{"formula": "magnesium niobium boride (MgNbB₄)", "sg": "P6/mmm, No. 191", "case": "spin-orbit: if heavy", "xc": "DFT-r2SCAN", "ωln [meV]": 38.6, "r2SCAN London penetration depth λL in the clean limit, including any SOC correction [nm]": 46, "r2SCAN superconducting coherence length in the clean limit, including any spin-orbit correction [nm]": 69, "superconducting gap variation across the Fermi surface (r2SCAN, SOC-corrected where applicable) [%]": 152, "λep⟨(ħω)²⟩ in r²SCAN, including any correction for spin–orbit coupling [meV²]": 1820}
{"formula": "Mo2B", "sg": "I4/m", "xc": "DFT-PBEsol", "ωln [meV]": 24.8, "London penetration depth λL in the clean limit [nm]": 49, "superconducting coherence length in the clean limit [nm]": 33, "superconducting gap anisotropy on the Fermi surface [%]": 41, "twice the first moment of the Eliashberg function α²F(ω) [meV²]": 675}
{"formula": "scandium titanium nitride (Sc₂TiN₃)", "sg": "P3̄m1, No. 164", "case": "spin-orbit: if heavy", "xc": "DFT-r2SCAN", "ωln [meV]": 39.9, "r2SCAN London penetration depth λL in the clean limit, including any SOC correction [nm]": 53, "r2SCAN superconducting coherence length in the clean limit, including any spin-orbit correction [nm]": 1658, "λep⟨(ħω)²⟩ in r²SCAN, including any correction for spin–orbit coupling [meV²]": 821}